monoclinic Fe$_4$V$_3$TaP$_4$ (Pm, #6) / DFT-r2SCAN / unit cell volume (12 atoms) 138.6 Å³
rhombohedral ZnCdTe$_2$ (R3m, #160) / r2SCAN+D4 / unit cell volume (hexagonal axes) 377.0 Å³ / number of formula units Z 3